DFT results

At the DFT (LDA) level, Cu$_{5}$Au$_{6}$ (Immm, #71) shows a volume of the conventional unit cell (Z = 2) of 318.8 Å³.

At the optB88-vdW level, TaAgNiCu (I$\bar{4}$m2, #119) shows a conventional cell volume of 116.0 Å³, a number of atoms in the cell of 8 and a volume per atom of 14.51 Å³.

At the DFT-PBE level, Sn$_{14}$GeC (F$\bar{4}$3m, #216) shows a unit cell volume of 2103 Å³ and a number of formula units Z of 4.

At the r2SCAN+rVV10 level, CuPt-ordered InGaAs2 (R3m) shows a volume of the unit cell (hexagonal axes, 12 atoms) of 303.6 Å³.